{"formula": "Na4P4O12·4H2O", "sg": "P-1", "xc": "DFT (r2SCAN)", "unit cell volume [Å³]": 364.8, "number of atoms in the cell": 32}
{"formula": "Pd₃Pt₄Si", "sg": "I4/mmm, tetragonal", "xc": "hybrid DFT (HSE06)", "unit cell volume (Z = 2) [Å³]": 233.6, "volume per atom [Å³]": 14.60}
{"formula": "AgCdGaPt", "sg": "F4̄3m, cubic", "xc": "MACE-MPA-0 (machine-learned potential)", "unit cell volume (16 atoms) [Å³]": 277.6, "volume per atom [Å³]": 17.35}
{"formula": "Ge₃LaOs", "sg": "I4mm, tetragonal", "xc": "PET-OMat-S (machine-learned potential)", "unit cell volume [Å³]": 206.5, "number of formula units Z": 2}
{"formula": "GeSi₅", "sg": "Amm2, orthorhombic", "xc": "DFT (PBE)", "unit cell volume [Å³]": 502.0, "number of atoms in the cell": 24}
{"formula": "BaO₆Sr₅", "sg": "C2/m, monoclinic", "xc": "DFT (r2SCAN)", "unit cell volume [Å³]": 428.4, "number of formula units Z": 2}
{"formula": "Ag₂BiSbSe₄", "sg": "I4̄m2, tetragonal", "xc": "r2SCAN+rVV10", "unit cell volume [Å³]": 383.5, "number of formula units Z": 2}
{"formula": "NaPSn", "sg": "P6₃mc, hexagonal", "xc": "DFT (r2SCAN)", "unit cell volume [Å³]": 153.5, "number of formula units Z": 2}
{"formula": "Nb₅Sn₂W", "sg": "P4̄m2, tetragonal", "xc": "DFT (PBEsol)", "unit cell volume [Å³]": 142.7, "number of formula units Z": 1}
{"formula": "CaO", "sg": "F4̄3m, cubic", "xc": "AFQMC", "unit cell volume [Å³]": 143.4, "number of atoms in the cell": 8}
{"formula": "O₅Ta₂", "sg": "C2/m, monoclinic", "xc": "DFT (PBEsol)", "remark": "doubtful: a label or description may not fit the structure that was computed", "unit cell volume (Z = 2) [Å³]": 251.0}
{"formula": "CSiSn₂", "sg": "P3m1, trigonal", "xc": "PET-OMat-S (machine-learned potential)", "unit cell volume (Z = 1) [Å³]": 88.11}
{"formula": "B₇Gd₃Mn", "sg": "Cmcm, orthorhombic", "xc": "PBE+U", "unit cell volume (Z = 4) [Å³]": 520.1}
{"formula": "BiCuSe₅Sn₃", "sg": "P3m1, trigonal", "xc": "DFT (r2SCAN)", "unit cell volume (10 atoms) [Å³]": 262.6}
{"formula": "Na2Mg2(C2O4)3·2H2O", "sg": "P21/c", "xc": "r2SCAN+rVV10", "unit cell volume [Å³]": 606.5, "number of formula units Z": 2}
{"formula": "AlIr₂Ta₂", "sg": "P4/mbm, tetragonal", "xc": "DFT (PBEsol)", "unit cell volume (10 atoms) [Å³]": 165.9}
{"formula": "RbN3", "sg": "R-3m", "xc": "hybrid DFT (HSE06)", "unit cell volume (hexagonal axes) [Å³]": 288.4, "number of formula units Z": 3}
{"formula": "glaserite-type K₃O₈ScV₂", "xc": "r2SCAN+SOC", "unit cell volume [Å³]": 212.9, "number of atoms in the cell": 14}
{"formula": "Al₄BGaP₆", "sg": "Cm, monoclinic", "xc": "DFT (PBEsol)", "unit cell volume [Å³]": 450.6, "number of formula units Z": 2}
{"formula": "N₃Ta₅W", "sg": "Cm, monoclinic", "xc": "DFT (PBE)", "unit cell volume (Z = 2) [Å³]": 239.5, "volume per atom [Å³]": 13.31}
{"formula": "Al₄Ti", "sg": "C2/m, monoclinic", "xc": "PET-OMAD-S (machine-learned potential)", "unit cell volume (10 atoms) [Å³]": 161.9}
{"formula": "B₄Cs₂O₇", "sg": "Fdd2, orthorhombic", "xc": "r2SCAN+rVV10", "unit cell volume [Å³]": 1560, "number of atoms in the cell": 104, "volume per atom [Å³]": 15.00}
{"formula": "LiS₂V", "sg": "C2/m, monoclinic", "xc": "DFT (r2SCAN)", "unit cell volume [Å³]": 126.2, "number of formula units Z": 2}
{"formula": "CaPd₅Si₂", "sg": "Immm, orthorhombic", "xc": "DFT (r2SCAN)", "unit cell volume [Å³]": 265.6, "number of atoms in the cell": 16, "volume per atom [Å³]": 16.60}
{"formula": "Ga₄La₃Sn₂", "sg": "C2/m, monoclinic", "xc": "PET-OMat-S (machine-learned potential)", "unit cell volume (Z = 2) [Å³]": 472.1}
{"formula": "BaCdH4F8", "sg": "F222", "xc": "hybrid DFT (HSE06)", "unit cell volume [Å³]": 707.4, "number of formula units Z": 4, "volume per atom [Å³]": 12.63}
{"formula": "AgSSbSe", "sg": "R3m, rhombohedral", "xc": "hybrid DFT (HSE06)", "unit cell volume (hexagonal axes) [Å³]": 271.0, "number of atoms in the cell": 12}
{"formula": "InLuSn₂", "sg": "P4/nmm, tetragonal", "xc": "DFT (r2SCAN)", "unit cell volume (Z = 2) [Å³]": 196.7}
{"formula": "FeLiO₂", "sg": "P6₃mc, hexagonal", "xc": "hybrid DFT (HSE06)", "unit cell volume [Å³]": 152.0, "number of atoms in the cell": 16}
{"formula": "Lu₂SeSn", "sg": "R3̄m, rhombohedral", "xc": "PET-OMat-S (machine-learned potential)", "unit cell volume (hexagonal axes) [Å³]": 309.3, "number of formula units Z": 3}
{"formula": "Al₂O₆PbSr", "sg": "P4/mmm, tetragonal", "xc": "DFT (r2SCAN)", "unit cell volume (10 atoms) [Å³]": 107.3}
{"formula": "shandite-type Ni3Sn2S2", "sg": "R-3m", "xc": "rev-vdW-DF2", "unit cell volume (hexagonal axes) [Å³]": 358.4, "number of formula units Z": 3, "volume per atom [Å³]": 17.07}